formula & space group & theory & remark & total magnetic moment per formula unit [μB] \\
\hline
Rh3NiGa2 & P-3m1 & LDA & - & 0.00 \\
RbIn3Te4 (rubidium indium telluride) & P4/mcc, tetragonal & r2SCAN+rVV10 & - & 0.00 \\
MnPb2 & I4/mcm & PBEsol & not the ground state & 3.18 \\
Al4Mo2O9 (aluminum molybdenum oxide) & C2/m, monoclinic & r2SCAN+U & - & 0.00 \\
AgMo7Te3Se11 & R3, rhombohedral & r2SCAN+rVV10 & - & 0.00 \\
ZrTaCoSi2 (zirconium tantalum cobalt silicide) & F222, orthorhombic & PBEsol+SOC & another spin order may be lower & 1.54 \\
lithium metaphosphate & C2/c, monoclinic & r²SCAN & - & 0.00 \\
CaY2HfO6 (calcium yttrium hafnium oxide) & R3, rhombohedral & HSE06 & - & 0.00 \\
CaCo2O4 (calcium cobalt oxide) & I41/a, tetragonal & r2SCAN+U & - & 0.00 \\
LiAuS (lithium gold sulfide) & Fddd, orthorhombic & r²SCAN & - & 0.00 \\
intermetallic Fe5GaAl2 & P4/mmm, tetragonal & PBEsol & - & 4.43 \\
Hg2PtSnSe4 (mercury platinum tin selenide) & I-4, tetragonal & r2SCAN+rVV10 & - & 0.00 \\
Li2SnGeS4 & Fmm2, orthorhombic & r2SCAN+rVV10 & - & 0.00 \\
zinc aluminum selenide & I-4, tetragonal & r²SCAN & - & 0.00 \\
RbZrTi4NbSi10As2 & Imm2 & r²SCAN & - & 0.00 \\
KMnVF6 & P312 & r²SCAN & another spin order may be lower & 7.00 \\
Cu7MgGe8O24 & P2/m, monoclinic & r²SCAN & - & 0.00 \\
Ba2BiInS5 (barium bismuth indium sulfide) & Cmc21, orthorhombic & r2SCAN+rVV10 & - & 0.00 \\
CuO & P42/mmc & r²SCAN & - & 0.00 \\
MgSO4·5H2O & P-1 & r2SCAN+rVV10 & - & 0.00 \\
CsTlCl2 (cesium thallium chloride) & Pm, monoclinic & r²SCAN & - & 0.00 \\
MnRuCu3As & Pmc21 & r²SCAN & the magnetic order is undecided & 4.16 \\
CrAg5P & P4/mmm & PBEsol & not the ground state & 4.45 \\
intermetallic Co4Pt3 & I4/mmm, tetragonal & r²SCAN & - & 8.78 \\